Ti3P-type Ta3Si / r2SCAN / elastic stiffness constant C16: -4.0 GPa
triclinic Fe3TiSb2(PO4)6 (P1) / r2SCAN+U / elastic stiffness constant C44: 17.0 GPa / elastic stiffness constant C55: 9.3 GPa / elastic stiffness constant C66: 45.8 GPa / elastic stiffness constant C14: 0.2 GPa / elastic stiffness constant C15: -2.8 GPa / elastic stiffness constant C16: -0.2 GPa
trigonal Zr3Fe8Al (P3m1) / r2SCAN / elastic stiffness constant C11: 256 GPa / elastic stiffness constant C12: 90.2 GPa / elastic stiffness constant C13: 79.9 GPa / elastic stiffness constant C33: 259 GPa / elastic stiffness constant C44: 63.1 GPa / elastic stiffness constant C14: 3.4 GPa
GeSb6Te10 (R-3m) / r2SCAN+rVV10 / elastic stiffness constant C11: 80.8 GPa / elastic stiffness constant C12: 19.1 GPa / elastic stiffness constant C13: 19.8 GPa / elastic stiffness constant C33: 36.8 GPa / elastic stiffness constant C44: 22.7 GPa / elastic stiffness constant C14: -11.4 GPa
orthorhombic Sr2MgBiSb (Cmc21) / r2SCAN+rVV10 / elastic stiffness constant C44: 16.3 GPa / elastic stiffness constant C55: 28.0 GPa / elastic stiffness constant C66: 30.6 GPa
C9H20LiN3O2S (P-1) / r2SCAN+rVV10 / elastic stiffness constant C44: 4.7 GPa / elastic stiffness constant C55: 5.1 GPa / elastic stiffness constant C66: 7.2 GPa / elastic stiffness constant C14: -0.9 GPa / elastic stiffness constant C15: 0.3 GPa / elastic stiffness constant C16: -1.2 GPa
monoclinic La3Zn2Si4 (C2/m) / r2SCAN / elastic stiffness constant C46: -2.9 GPa
tetragonal La2MgAl (P4/mmm) / r2SCAN / elastic stiffness constant C11: 53.1 GPa / elastic stiffness constant C12: 32.6 GPa / elastic stiffness constant C13: 34.5 GPa / elastic stiffness constant C33: 49.4 GPa / elastic stiffness constant C44: 38.7 GPa / elastic stiffness constant C66: 37.8 GPa
tetragonal NbMnPd2 (P4/mmm) / r2SCAN / elastic stiffness constant C11: 212 GPa / elastic stiffness constant C12: 126 GPa / elastic stiffness constant C13: 130 GPa / elastic stiffness constant C33: 289 GPa / elastic stiffness constant C44: 107 GPa / elastic stiffness constant C66: 112 GPa
hexagonal ordered Hf0.5Ti0.5Sb0.5P0.5 (P63mc) / r2SCAN / elastic stiffness constant C11: 195 GPa / elastic stiffness constant C12: 73.6 GPa / elastic stiffness constant C13: 91.7 GPa / elastic stiffness constant C33: 210 GPa / elastic stiffness constant C44: 117 GPa
monoclinic NaAuS4O14 (P21/c) / r2SCAN / elastic stiffness constant C44: 7.3 GPa / elastic stiffness constant C55: 19.2 GPa / elastic stiffness constant C66: 8.0 GPa / elastic stiffness constant C15: -9.7 GPa / elastic stiffness constant C25: 1.8 GPa / elastic stiffness constant C35: -8.4 GPa
Sr3Rh4Cu2 (C2/m) / r2SCAN / elastic stiffness constant C44: 41.2 GPa / elastic stiffness constant C55: 22.2 GPa / elastic stiffness constant C66: 20.1 GPa / elastic stiffness constant C15: -13.7 GPa / elastic stiffness constant C25: 12.6 GPa / elastic stiffness constant C35: 18.4 GPa
BeCdSi2P4 (I-4) / r2SCAN / elastic stiffness constant C11: 142 GPa / elastic stiffness constant C12: 60.2 GPa / elastic stiffness constant C13: 65.6 GPa / elastic stiffness constant C33: 144 GPa / elastic stiffness constant C44: 70.7 GPa / elastic stiffness constant C66: 68.6 GPa
monoclinic Nd2AlGe6 (C2/m) / r2SCAN / elastic stiffness constant C46: 0.3 GPa
monoclinic Tl2AgTaS4 (P21/c) / r2SCAN+rVV10 / elastic stiffness constant C44: 10.4 GPa / elastic stiffness constant C55: 10.9 GPa / elastic stiffness constant C66: 11.6 GPa / elastic stiffness constant C15: 4.7 GPa / elastic stiffness constant C25: -0.3 GPa / elastic stiffness constant C35: -4.0 GPa
cubic Sr3Ir4Ge4 (I-43m) / r2SCAN / elastic stiffness constant C11: 196 GPa / elastic stiffness constant C12: 84.5 GPa / elastic stiffness constant C44: 45.4 GPa
orthorhombic Y6Ru5Ga (Immm) / r2SCAN / elastic stiffness constant C44: 46.9 GPa / elastic stiffness constant C55: 59.2 GPa / elastic stiffness constant C66: 47.2 GPa
monoclinic NaBrO2 (P21/c) / r2SCAN / elastic stiffness constant C44: 20.2 GPa / elastic stiffness constant C55: 8.2 GPa / elastic stiffness constant C66: 6.7 GPa / elastic stiffness constant C15: -1.4 GPa / elastic stiffness constant C25: 2.7 GPa / elastic stiffness constant C35: -0.9 GPa
monoclinic Lu(OH)Se (P21/m) / r2SCAN / elastic stiffness constant C11: 157 GPa / elastic stiffness constant C12: 44.6 GPa / elastic stiffness constant C13: 49.8 GPa / elastic stiffness constant C22: 125 GPa / elastic stiffness constant C23: 38.4 GPa / elastic stiffness constant C33: 111 GPa
orthorhombic ordered Mg2Ga0.5Al0.5 (Amm2) / r2SCAN / elastic stiffness constant C44: 25.2 GPa / elastic stiffness constant C55: 28.4 GPa / elastic stiffness constant C66: 28.7 GPa
tetragonal CaAgTeF (P4/nmm) / r2SCAN / elastic stiffness constant C11: 101 GPa / elastic stiffness constant C12: 36.9 GPa / elastic stiffness constant C13: 42.6 GPa / elastic stiffness constant C33: 79.2 GPa / elastic stiffness constant C44: 27.7 GPa / elastic stiffness constant C66: 24.0 GPa
triclinic C26H38CuN4O8 (P1) / r2SCAN+rVV10 / elastic stiffness constant C44: 4.0 GPa / elastic stiffness constant C55: 4.5 GPa / elastic stiffness constant C66: 5.7 GPa / elastic stiffness constant C14: -1.3 GPa / elastic stiffness constant C15: 0.0 GPa / elastic stiffness constant C16: -0.2 GPa
BiGaTe3 (P21/m) / r2SCAN+rVV10 (remark: elastically unstable) / elastic stiffness constant C44: 5.5 GPa / elastic stiffness constant C55: 3.6 GPa / elastic stiffness constant C66: -2.5 GPa / elastic stiffness constant C15: 0.9 GPa / elastic stiffness constant C25: -0.8 GPa / elastic stiffness constant C35: 0.5 GPa
orthorhombic AlSiAs3 (Pnma) / r2SCAN / elastic stiffness constant C44: 51.9 GPa / elastic stiffness constant C55: 59.9 GPa / elastic stiffness constant C66: 47.1 GPa
hexagonal Pd3Au3Zn2 (P-62m) / r2SCAN / elastic stiffness constant C11: 214 GPa / elastic stiffness constant C12: 138 GPa / elastic stiffness constant C13: 125 GPa / elastic stiffness constant C33: 187 GPa / elastic stiffness constant C44: 51.9 GPa
tetragonal SrZrPd6 (P4/mmm) / r2SCAN / elastic stiffness constant C11: 183 GPa / elastic stiffness constant C12: 95.7 GPa / elastic stiffness constant C13: 93.3 GPa / elastic stiffness constant C33: 172 GPa / elastic stiffness constant C44: 54.7 GPa / elastic stiffness constant C66: 69.8 GPa
monoclinic Y3InO (C2/c) / r2SCAN / elastic stiffness constant C44: 41.4 GPa / elastic stiffness constant C55: 16.2 GPa / elastic stiffness constant C66: 36.4 GPa / elastic stiffness constant C15: 8.2 GPa / elastic stiffness constant C25: 15.5 GPa / elastic stiffness constant C35: -11.9 GPa
ZrCuGa (Imm2) / r2SCAN / elastic stiffness constant C11: 235 GPa / elastic stiffness constant C12: 88.4 GPa / elastic stiffness constant C13: 78.5 GPa / elastic stiffness constant C22: 192 GPa / elastic stiffness constant C23: 94.2 GPa / elastic stiffness constant C33: 240 GPa
triclinic C16H22N10O10 (P-1) / r2SCAN+rVV10 / elastic stiffness constant C24: 4.4 GPa / elastic stiffness constant C25: 1.0 GPa / elastic stiffness constant C26: 1.8 GPa / elastic stiffness constant C34: -1.8 GPa / elastic stiffness constant C35: 0.9 GPa / elastic stiffness constant C36: -0.4 GPa
NiPtGa6 (C2/m) / r2SCAN / elastic stiffness constant C46: -3.7 GPa
orthorhombic V3Ru3Pt2 (Pmmm) / r2SCAN / elastic stiffness constant C11: 403 GPa / elastic stiffness constant C12: 189 GPa / elastic stiffness constant C13: 177 GPa / elastic stiffness constant C22: 388 GPa / elastic stiffness constant C23: 196 GPa / elastic stiffness constant C33: 378 GPa
monoclinic Nb2PtSe4S2 (C2/m) / r2SCAN+rVV10 / elastic stiffness constant C46: -1.6 GPa